rhombohedral SSe2Zr3 [R32] by GFN1-xTB (tight binding) => bulk modulus B 56 GPa
tetragonal AsFRhSr [P4/nmm] by DFT (r2SCAN) => D_calc 6.41 g cm⁻³
tetragonal PbPtN (lead platinum nitride) [P42/mmc] by DFT (r2SCAN) => formation energy per atom 0.30 eV atom⁻¹
MoZn12 [Im-3] by PET-OMat-S (machine-learned potential) => softest optical mode frequency at q = 0 (negative if unstable) 32.30 1/cm